DFT results

Crystal  Symmetry  System  Theory  Result
hexagonal NbNiGa  P63/mmc  -  DFT (r2SCAN)  energy above hull 75 meV/atom; cohesive energy 5.00 eV/atom; states at Fermi level 0.81 per eV per atom; unenhanced Sommerfeld coefficient 5.76 mJ/(mol K²); density 8.64 g/cm³
hexagonal NbCoP(10-10) surface  P-62m  t_film = 5.2 Å  PBEsol+DMFT  electronic heat capacity coefficient γ 13.350 mJ/(mol K²)
tetragonal MgMn2FeC  P4/mmm  -  DFT (r2SCAN)  energy above hull 53 meV/atom; cohesive energy 4.08 eV/atom; states at Fermi level 0.49 per eV per atom; unenhanced Sommerfeld coefficient 5.75 mJ/(mol K²); density 5.30 g/cm³
tetragonal CoTi  P4/mmm  with the lattice vectors of CoMn  PBEsol+DMFT  electronic heat capacity coefficient γ 11.338 mJ/(mol K²)